Simulation summary

Zr5Hg2Tl2C2N2 in P-3m1 by r2SCAN meta-GGA => unit cell volume 225.0 Å³, number of formula units Z 1
Rh2Al3 in Fddd by r2SCAN meta-GGA => unit cell volume 556.7 Å³, number of formula units Z 8
Sc4Mo2Sn3C3 in C2/c by r2SCAN meta-GGA => unit cell volume 791.0 Å³, number of atoms in the cell 48
CdZnSe2 in P3m1 by DFT (PBEsol) => unit cell volume (4 atoms) 100.9 Å³